Computed values

We ran r2SCAN on MnRh$_{5}$ (P4/mmm, no. 123) and found that its largest local spin moment inside an integration sphere is 3.61 μ_B.
When Rb$_{4}$YNp$_{3}$O$_{12}$ (I4/mmm, no. 139) is calculated with r2SCAN+U, the largest local spin moment inside an integration sphere is 1.72 μ_B.
When CaRu(BO$_{3}$)$_{2}$ (R$\bar{3}$, no. 148) is calculated with r2SCAN, the largest local spin moment inside an integration sphere is 1.18 μ_B.
When Y3CoNi (C2/m) is calculated with r2SCAN, the largest local spin moment inside an integration sphere is 1.32 μ_B.
When Ra$_{2}$CmSbO$_{6}$ (Fm$\bar{3}$m, no. 225) is calculated with r2SCAN, the largest local spin moment inside an integration sphere is 6.34 μ_B.
We ran r2SCAN on SrCoAs$_{2}$ (P4/nmm, no. 129) and found that its largest local spin moment inside an integration sphere is 1.13 μ_B.
We ran r2SCAN on Sr4MnN4 (P-1) and found that its largest local spin moment inside an integration sphere is 1.45 μ_B.
We ran r2SCAN on Mn$_{3}$Rh$_{5}$B$_{2}$ (P4/mbm, no. 127) and found that its largest local spin moment inside an integration sphere is 4.11 μ_B and its relative energy of the lowest-lying non-altermagnetic spin structure (lowest altermagnet taken as zero) is -23 meV per magnetic atom.
We ran r2SCAN on VFe$_{2}$Ni$_{9}$ (P4/mmm, no. 123) and found that its largest local spin moment inside an integration sphere is 3.25 μ_B.
When K4Mn3SnCl12 (Im-3m) is calculated with r2SCAN+U+rVV10, the largest local spin moment inside an integration sphere is 4.40 μ_B.
When V$_{3}$Ni$_{5}$ (Cmmm, no. 65) is calculated with r2SCAN, the largest local spin moment inside an integration sphere is 0.83 μ_B.
When V2Te (P4/nmm) is calculated with r2SCAN+rVV10, the largest local spin moment inside an integration sphere is 0.94 μ_B.
We ran r2SCAN on La$_{2}$AgIrO$_{6}$ (R$\bar{3}$, no. 148) and found that its largest local spin moment inside an integration sphere is 0.80 μ_B.
We ran r2SCAN+U on Bi$_{2}$NiGaO$_{6}$ (R3, no. 146) and found that its largest local spin moment inside an integration sphere is 1.70 μ_B.
We ran r2SCAN on MgTi5Pd6 (Immm) and found that its largest local spin moment inside an integration sphere is 0.80 μ_B.
We ran r2SCAN on Sr$_{2}$MnCu$_{3}$As$_{4}$ (P$\bar{4}$m2, no. 115) and found that its largest local spin moment inside an integration sphere is 3.97 μ_B.